DFT (PBEsol) gives rhombohedral CoCu (R-3m, No. 166) a conventional cell volume (hexagonal axes, 6 atoms) of 65.16 Å³. SevenNet-0 (machine-learned potential) gives trigonal Ga2NAs (P3m1, No. 156) a conventional cell volume of 142.6 Å³ and a number of formula units Z of 2. r2SCAN+rVV10 gives rhombohedral AgNb4S8 (R3m, No. 160) a conventional cell volume (hexagonal axes, 39 atoms) of 743.7 Å³ and a volume per atom of 19.07 Å³. PET-OMAD-S (machine-learned potential) predicts that cubic antiperovskite Ca3NBi has a conventional cell volume (5 atoms) of 113.6 Å³. HSE06 hybrid DFT gives rhombohedral PbSnTe2 (R3m, No. 160) a conventional cell volume (hexagonal axes, Z = 3) of 418.5 Å³ and a volume per atom of 34.88 Å³. PET-OMAD-S (machine-learned potential) gives triclinic Mg4Sn3GeP8 (P1, No. 1) a conventional cell volume of 386.0 Å³, a number of formula units Z of 1 and a volume per atom of 24.13 Å³. r2SCAN meta-GGA gives hexagonal LuCuSn (P6_3mc, No. 186) a conventional cell volume (6 atoms) of 122.9 Å³ and a volume per atom of 20.49 Å³. PET-OMat-S (machine-learned potential) predicts that TiNb2SiGe5 (C2) has a conventional cell volume of 289.5 Å³ and a number of formula units Z of 2. rVV10 predicts that Bi2OS2 (C2/m) has a conventional cell volume of 480.6 Å³ and a number of formula units Z of 4. r2SCAN+rVV10 gives trigonal LiInAl2Cl8 (P-3m1, No. 164) a conventional cell volume (Z = 1) of 345.5 Å³ and a volume per atom of 28.79 Å³. r2SCAN+U+rVV10 gives trigonal Cs2LiVCl6 (P-3m1, No. 164) a conventional cell volume (Z = 1) of 264.2 Å³. r2SCAN meta-GGA predicts that orthorhombic Ti4CuO2 (Cmcm, No. 63) has a conventional cell volume (Z = 4) of 335.2 Å³. r2SCAN meta-GGA predicts that monoclinic K3Eu(AsO4)2 (P2_1/m, No. 11) has a conventional cell volume of 434.3 Å³ and a number of formula units Z of 2. r2SCAN meta-GGA predicts that hexagonal Pt4InSn3 (P6_3/mmc, No. 194) has a conventional cell volume (Z = 2) of 324.5 Å³ and a volume per atom of 20.28 Å³. rigid-ion Morse (force field) predicts that orthorhombic SnSi2O6 (C222, No. 21) has a conventional cell volume (Z = 2) of 302.5 Å³ and a volume per atom of 16.81 Å³. vdW-DF-cx gives orthorhombic PtPd2Ga (Fmmm, No. 69) a conventional cell volume of 468.7 Å³ and a number of atoms in the cell of 32. r2SCAN meta-GGA predicts that monoclinic BiInO4 (P2/c, No. 13) has a conventional cell volume of 157.0 Å³ and a number of atoms in the cell of 12. r2SCAN+U predicts that orthorhombic SrFe2O5 (Pmc2_1, No. 26) has a conventional cell volume (Z = 2) of 229.6 Å³. r2SCAN+rVV10 predicts that trigonal ZnGa3Ge2As3Te (P-3m1, No. 164) has a conventional cell volume (Z = 2) of 470.0 Å³. rSCAN predicts that MnSnGe (I4mm) has a conventional cell volume of 114.6 Å³ and a number of atoms in the cell of 6. SevenNet-0 (machine-learned potential) predicts that monoclinic La8O8TeSSe2 (C2/m, No. 12) has a conventional cell volume of 847.5 Å³ and a number of formula units Z of 2. SevenNet-0+D3(BJ) (machine-learned potential) gives trigonal AlBN2 (P-3m1, No. 164) a conventional cell volume (Z = 2) of 91.06 Å³. r2SCAN+rVV10 gives rhombohedral KLiBeF4 (R3, No. 146) a conventional cell volume (hexagonal axes, 21 atoms) of 294.0 Å³. r2SCAN meta-GGA predicts that trigonal InBNP (P3m1, No. 156) has a conventional cell volume (4 atoms) of 55.54 Å³ and a volume per atom of 13.88 Å³. SevenNet-l3i5 (machine-learned potential) predicts that hexagonal Cd4Ga2O7 (P6_3/mmc, No. 194) has a conventional cell volume of 372.8 Å³ and a number of formula units Z of 2. MEAM (force field) predicts that Ni (Im-3m) has a conventional cell volume (2 atoms) of 21.82 Å³. r2SCANh gives trigonal La7B2N9 (P3, No. 143) a conventional cell volume of 290.2 Å³ and a number of formula units Z of 1. RPBE gives CdHg2S3 (Imm2) a conventional cell volume of 323.6 Å³, a number of formula units Z of 2 and a volume per atom of 26.97 Å³. DFT (PBEsol) gives VNbC2 (R-3m) a conventional cell volume (hexagonal axes, Z = 3) of 119.1 Å³. r2SCAN+D3(BJ) gives trigonal HfSn3SSe7 (P3m1, No. 156) a conventional cell volume of 307.4 Å³ and a number of atoms in the cell of 12. DFT (PBE) predicts that cubic TiGe (Fm-3m, No. 225) has a conventional cell volume of 140.2 Å³ and a number of formula units Z of 4. rVV10 gives trigonal NbMo3S7Se (P3m1, No. 156) a conventional cell volume (Z = 1) of 230.8 Å³.